Calculations on Cd2OSe [I-42d] with r2SCAN+SOC (remark: The undoped crystal's own electrons and holes change the coefficient by 10 μV/K or more up to 10¹⁸ per cm³ at 300 K, up to 10¹⁹ at 600 K and up to 10²⁰ at 900 K, and the second set's often at heavier doping and lower temperature too. Those values, of which some even have their sign reversed, hang on the gap, and on giving electrons and holes the same relaxation time. r2SCAN usually makes a gap too narrow. HSE06 gives these bands a gap of 0.81 eV) yield an intrinsic a-axis conductivity per unit relaxation time (σ$_a$/τ) at T = 300 K of 0.0082 ×10¹⁸ per Ω m s, an intrinsic a-axis conductivity per unit relaxation time (σ$_a$/τ) at T = 600 K of 0.33 ×10¹⁸ per Ω m s, an intrinsic a-axis conductivity per unit relaxation time (σ$_a$/τ) at T = 900 K of 1.3 ×10¹⁸ per Ω m s, an undoped electrical conductivity over relaxation time along the c axis at 300 K of 0.014 ×10¹⁸ per Ω m s, an undoped electrical conductivity over relaxation time along the c axis at 600 K of 0.48 ×10¹⁸ per Ω m s and an undoped electrical conductivity over relaxation time along the c axis at 900 K of 1.8 ×10¹⁸ per Ω m s.

With r2SCAN, we obtain for the Hf-Ag-Zn compound HfAgZn [No. 129] (remark: metallic, and in good metals electrons carry most of the heat) an electronic thermal conductivity LσT at 300 K (Wiedemann–Franz) of 28 W/mK, a Pugh's ratio B/G of 2.49, a P-wave velocity V$_P$ of 3.96 km/s, a sound velocity v$_T$ (shear mode) of 2.03 km/s, an average acoustic velocity of 2.27 km/s, a θ$_{Debye}$ of 259 K and a minimum lattice thermal conductivity of 0.66 W/mK.

With r2SCAN, we obtain for a random alloy of Ca1.5Sr2.5IrO6 [R-3c] a ΔH$_f$ of -2.53 eV atom⁻¹.

With HSE06, we obtain for Y$_2$Ti$_2$SiO$_9$ [No. 12] a calculated E$_{gap}$ of 4.28 eV.

With HSE06, we obtain for the Sc-Pd-Rh compound Sc$_2$PdRh [No. 123] a bulk modulus of 132 GPa.

Calculations on Ni$_3$(SeO$_3$)$_3$·H$_2$O [No. 2] with r2SCAN+U yield an E_above_hull of 0.0 meV per atom and a volumetric mass density of 4.31 g cm⁻³.

Calculations on the Rb-Au compound RbAu$_5$ [No. 191] with r2SCAN yield an interband imaginary permittivity ε″ at 3 eV of 8.9 and an interband imaginary permittivity ε″ at 5 eV of 4.4.

Calculations on an Yb-for-Si substitution in a-Si$_{42.86}$N$_{57.14}$ (at.%) (average over sites) with HSE06 (remark: this method missed its lab check in oxides; a learned potential made the glass; often inside a band) yield a vertical defect level above E$_v$, charge state -1 to -2 of 4.53 eV and a vertical CTL (-1 → -2) depth from the CBM of -0.32 eV.

With r2SCAN+rVV10 with HSE06 band edges, we obtain for 1L-LaOCl/1L-HfS$_2$ (remark: this method failed a lab check: barrier for holes) a valence band lineup (HfS$_2$ measured from LaOCl) of 1.16 eV.

With PBEsol, we obtain for Ra8Hg4Sn3Bi [Pm-3m] a calculated E$_{gap}$ of 0.00 eV.

With HSE06, we obtain for a N-for-O substitution in a-Si$_{33.33}$O$_{66.67}$ (at.%) (remark: this method missed its lab check; a learned potential made the glass; HSE06 spreads holes too much in silica; often inside a band) a standard deviation over sites of the vertical charge transition level above the VBM, charge 0 to +1 of 0.10 eV.

With r2SCAN, we obtain for Ca8Pt2Ag [Cm] an electric field gradient (EFG) V$_{zz}$ at silver nuclei of -5.60 ×10²¹ V/m² and an EFG asymmetry parameter η at the Ag site of 0.87.